When LiAl2AsS2 (001) (space group I-4m2) is calculated with r2SCAN, the surface energy is 0.53 J/m².
We ran r2SCAN on ordered Zr0.5Ti2.5Mn2 (space group P4/mmm) and found that its nearest neighbours (Ti–Mn) is 2.55 Å and its nearest neighbours (Zr–Zr) is 3.02 Å.
When Nb incorporated on the Te sublattice in TeO3 (tellurium(VI) oxide) (space group R-3c) is calculated with r2SCAN with HSE06 band edges, the transition level above valence band (+3/+2) is 0.81 eV, the transition level below conduction band (+3/+2) is 2.12 eV, the transition level above valence band (0/-1) is 1.18 eV and the transition level below conduction band (0/-1) is 1.75 eV.
We ran r2SCAN-L on ordered Cd0.5Zn0.5O (space group P-4m2) (fixed MgZnO2 cell) and found that its computed smallest direct gap is 0.205 eV.
When HoPdZn (space group P-62m) is calculated with r2SCAN, the absorption of a small sphere in water (400 to 700 nm) is 23 μm²/μm³ and the absorption of a small sphere in water (700 to 1350 nm) is 5.0 μm²/μm³.
When Sc3Cu2Zn9 (space group Immm) is calculated with r2SCAN, the field gradient Vzz (Cu) is 1.61 ×10²¹ V/m², the field gradient's asymmetry (Cu) is 0.20, the quadrupole coupling size (Cu) is 8.57 MHz and the highest NQR line (Cu) is 4.31 MHz.
When Ru3Co2Al5 (space group R-3m) is calculated with r2SCAN, the density of states within about 0.2 eV of the Fermi level is 0.554 states/eV per atom.
We ran r2SCAN+U on Ac2FeSnO6 (space group P2_1/c) and found that its nearest neighbours (Sn–O) is 2.06 Å, its nearest neighbours (Fe–O) is 2.07 Å and its nearest neighbours (Ac–O) is 2.53 Å.
When mobile holes (h⁺) in RbBiSiS4 (space group P2_1/c) is calculated with r2SCAN + spin-orbit coupling, the Seebeck coefficient at 900 K (doping 1e+18 per cm³) is 794 μV/K, the Seebeck coefficient at 900 K (doping 1e+19 per cm³) is 596 μV/K, the Seebeck coefficient at 900 K (doping 1e+20 per cm³) is 398 μV/K and the Seebeck coefficient at 900 K (doping 1e+21 per cm³) is 203 μV/K.
We ran r2SCAN on Sc2HfIr2 (space group P-3m1) (+0.75% uniaxial strain along [11-20]) and found that its mean transverse strain is -0.269 %.
When Zr2CoIr2CuAl2 (space group P-4m2) is calculated with r2SCAN, the states at Fermi level with spin-orbit coupling is 0.48 per eV per atom and the cohesive energy with spin-orbit coupling is 5.71 eV/atom.
We ran r2SCAN+rVV10 on Tl2PuI4Br2 (space group C2/m) and found that its nearest neighbours (Pu–Br) is 2.73 Å, its nearest neighbours (Pu–I) is 2.99 Å and its nearest neighbours (Tl–Br) is 3.38 Å.
We ran r2SCAN on Rb2KPu2O7 (space group I4/mmm) and found that its sizes of spin moments (with spin-orbit coupling, Pu) is 2.21 μB.
We ran r2SCAN+rVV10 on C12H16OSi (space group P2_1) and found that its mean Bader charge (H) is 0.04 e, its mean Bader charge (Si) is 2.92 e, its mean Bader charge (C) is -0.20 e and its mean Bader charge (O) is -1.21 e.
We ran HSE06 on a neutral vacancy on the O sublattice in Li4TaNb3O12 (space group R3) (at the O-rich extreme) and found that its defect formation energy is 6.14 eV.
When RbErS2 (space group R-3m) (uniaxial strain ε = -2% along [1-100]) is calculated with PBEsol, the largest spin moment on one atom is 2.732 μB, the energy relative to the unstrained cell is -8.103 meV/atom and the uniaxial stress, positive in tension is -0.798 GPa.
We ran r2SCAN on Sc4AgGa3 (space group P4/mmm) and found that its absorption of a small sphere in water (400 to 700 nm) is 16 μm²/μm³ and its absorption of a small sphere in water (700 to 1350 nm) is 4.0 μm²/μm³.
We ran PBEsol on Ru3GaAl2 (010) (space group Cmmm) (12.6 Å thick film) and found that its computed band gap is 0.00 eV.
We ran r2SCAN on Sc3S2 (space group R-3m) and found that its net moment is 0.17 μB per atom.
We ran SevenNet-l3i5 (machine-learned potential) on Mo2VSi3 (space group Amm2) and found that its volume is 13.6 Å³ per atom.
We ran HSE06 + spin-orbit coupling on electrons as charge carriers in Cu3PSe2S2 (space group Pmn2_1) and found that its Seebeck coefficient at 300 K (doping 1e+18 per cm³) is -548 μV/K, its Seebeck coefficient at 300 K (doping 1e+19 per cm³) is -356 μV/K, its Seebeck coefficient at 300 K (doping 1e+20 per cm³) is -189 μV/K and its Seebeck coefficient at 300 K (doping 1e+21 per cm³) is -59 μV/K.
We ran r2SCAN on the Sc–Ga complex (Sc(Hf)–Ga(Hf)) in ordered Hf0.5Zr0.5O2 (space group Pc) (ordered alloy) (remark: the host may rearrange around Ga_Hf–Sc_Hf(0)) and found that its transition level above valence band (0/-2) is 0.45 eV.
We ran PBEsol on a neutral vacancy on the Pb sublattice (next to 1 As and 5 I) in Pb4AsI5 (space group P-1) (30-atom supercell, referenced to the pure elements) (remark: doubtful) and found that its defect formation energy is 1.97 eV.
When La6Rh3Ag (space group P2_1/m) is calculated with r2SCAN, the resistivity times mean free path along worst axis is 67.2 ×10⁻¹⁶ Ω m².
We ran HSE06 on the (010) surface of Cs4RuO4 (space group C2/m) (6.6 Å film) and found that its computed band gap is 1.06 eV.
We ran r2SCAN on La3Sc2Ga4 (space group C2/m) and found that its width of hyperbolic range is 0.00 eV and its mean interband ε2 from 800 to 2500 nm is 33.
We ran HSE12 on Pt5Au (space group P4/mmm) and found that its computed band gap is 0.00 eV.
When LiCrSi2O6 pyroxene (space group P2_1/c) is calculated with HSE06, the computed least direct gap is 5.31 eV.
We ran r2SCAN on ZrGe3 (space group Pmma) and found that its density is 5.99 g/cm³, its energy above competing phases is 243 meV/atom, its cohesive energy is 4.56 eV/atom and its states at Fermi level is 0.44 per eV per atom.
When Ce6Mg23P (space group Fm-3m) is calculated with r2SCAN, the elastic constant (C11) is 64.3 GPa, the elastic constant (C12) is 27.8 GPa and the elastic constant (C44) is 31.7 GPa.
When KBaY(BO3)2 (space group R3m) is calculated with r2SCAN, the electrons per atom (filled shells, K 3p) is 6.0, the band centre from the valence band top (filled shells, K 3p) is -12.22 eV, the electrons per atom (filled shells, Ba 5p) is 5.9, the band centre from the valence band top (filled shells, Ba 5p) is -11.19 eV, the electrons per atom (filled shells, Y 4d) is 1.2 and the band centre from the valence band top (filled shells, Y 4d) is -3.45 eV.
We ran PBEsol on SrMgZn2 (space group R-3m) (fixed SrMgCu2 cell) and found that its lowest optical phonon at the zone centre (negative if imaginary) is 98.15 cm⁻¹, its resistivity from phonons at 300 K (in the basal plane) is 14.90 μΩ cm, its resistivity from phonons at 300 K (along c) is 31.68 μΩ cm, its electron-phonon coupling constant λ is 0.460 and its electrons' mean free path at 300 K is 6.822 nm.